Within PBEsol, PtMg4Si2 in R-3m is found to have a unit cell volume (hexagonal axes) of 420.9 Å³ and a number of atoms in the cell of 21.